Calculated properties

monoclinic Sc3YB2N6 (Cm)
functional: PET-OMAD-S (machine-learned potential)
conventional cell volume: 346.8 Å³
number of atoms in the cell: 24

PbInTe (R-3m)
functional: optB86b-vdW
conventional cell volume (hexagonal axes): 685.6 Å³
number of formula units Z: 6
volume per atom: 38.09 Å³

orthorhombic TaNb2C2 (Immm)
functional: HISS+SOC
conventional cell volume: 128.0 Å³
number of atoms in the cell: 10

hexagonal LaMgGa4 (P6/mmm)
functional: LAK
conventional cell volume (6 atoms): 127.2 Å³

r-boron monosulfide
functional: r²SCAN+rVV10
conventional cell volume (hexagonal axes, 12 atoms): 164.6 Å³
volume per atom: 13.72 Å³

Rb3NiH6 (Fm-3m)
functional: r²SCAN
conventional cell volume: 643.7 Å³
number of formula units Z: 4

tetragonal Hf2CO (I41/amd)
functional: r²SCAN
conventional cell volume: 194.6 Å³
number of atoms in the cell: 16

CaTa2O6 (C2/m)
functional: PBEsol
conventional cell volume: 246.9 Å³
number of formula units Z: 2
volume per atom: 13.72 Å³

tetragonal RbMgH2F (P4/mmm)
functional: HSE06
conventional cell volume (Z = 1): 68.63 Å³

Zn2Cd2SeTe3 (Amm2)
functional: r²SCAN
conventional cell volume: 483.2 Å³
number of atoms in the cell: 16
volume per atom: 30.20 Å³

hexagonal LuSc (P-6m2)
functional: PBEsol
remark: doubtful
conventional cell volume: 51.57 Å³
number of formula units Z: 1

trigonal LaTiSbO6 (P312)
functional: SevenNet-l3i5 (machine-learned potential)
conventional cell volume (Z = 1): 125.5 Å³
volume per atom: 13.95 Å³